Experimental results

composition & method & Sommerfeld coefficient [mJ/(mol K²)] \\
\hline
LaB6 & experiment & 2.6 \\
CeInCu2 (cubic Heusler type, approximate, heavy fermion, value at 1 K, 1 K) & experiment & 1200 \\
Mo (isotope 96Mo, reprocessed to remove carbon, calorimetric) & experiment & 1.8 \\
V0.5Ti0.5 (Im-3m, bcc, normal state) & experiment & 11 \\
CeAl3 (approximate, low-temperature limit) & experiment & 1600 \\
Nb0.058Mo0.346Re0.139Ru0.380Rh0.077 (P63/mmc, hcp) & experiment & 3.7 \\
Cu (low-temperature heat capacity, calorimetric) & experiment & 0.69 \\
UAgCu4 (F-43m, AuBe5 type) & experiment & 310 \\
VBe12 & experiment & 1.4 \\
PuBe13 (approximate C/T limit as T approaches 0 K, enhanced) & experiment & 330 \\
Pd0.9903Ni0.0097 (zero field, at 0 K) & experiment & 11 \\
PrBa2Cu3O6.9 (linear term fitted below Pr magnetic ordering, 0.6 to 5 K) & experiment & 118 \\
NbN0.91 (Fm-3m, B1) & experiment & 2.6 \\
U0.9Th0.1Al2 (Fd-3m, C15 Laves, from fit with spin-fluctuation term) & experiment & 171 \\
CeSn3 (Pm-3m, AuCu3 type, zero field) & experiment & 75 \\
Mn (γ) & experiment & 9.2 \\